Calculated properties

| crystal | symmetry | functional | result |
|---|---|---|---|
| face-centered cubic Pb | - | DFT-PBEsol | unit cell volume 120.2 Å³; number of atoms in the cell 4; volume per atom 30.04 Å³ |
| trigonal Li2Ca2Mg2O5 | P-3m1 | PBE+D3(BJ) | unit-cell volume 116.0 Å³; number of formula units Z 1 |
| Y2MgSeS3 | Cmcm | DFT-r2SCAN | volume of the unit cell (Z = 4) 807.2 Å³ |
| tetragonal Sn2STe | P4/mmm | DFT-PBE | unit cell volume 117.1 Å³; number of formula units Z 1; volume per atom 29.28 Å³ |